First-principles data

The Ru 3d core level of SrRu2O6 in P-31m (reference: ruthenium, in space group 194) was studied in r2SCAN meta-GGA, where its initial state part of the shift equals 1.35 eV.

Within r2SCAN meta-GGA, the La 3d core level of SrLaAsSe in R3m (reference: fcc lanthanum, in space group 225) is found to have an initial state part of the shift of -1.03 eV.

Within r2SCAN meta-GGA, the Ru 3d core level of Gd3RuO7 in Cmc21 (reference: ruthenium, in space group 194) is found to have an initial state part of the shift of 1.33 eV.

Within r2SCAN meta-GGA, the Cu 2p core level of Ba2CuO3 in Immm (reference: copper, in space group 225) (remark: Divalent Cu's line probably comes out about 2 eV too low, so even the shift's sign may be wrong) is found to have an initial state part of the shift of 0.12 eV.